Computed values

[LAK] RaAs2O6 (space group No. 162): unit cell volume (Z = 1) = 128.5 Å³, volume per atom = 14.27 Å³
[r2SCAN+rVV10] InGa7O11F2 (space group C2/m): volume of the unit cell (Z = 4) = 916.4 Å³
[r²SCAN] Sc4Ga2O (space group No. 139): unit cell volume (Z = 2) = 258.4 Å³
[PET-OMat-S (machine-learned potential)] tetragonal strontium stannate: volume of the unit cell (Z = 4) = 275.2 Å³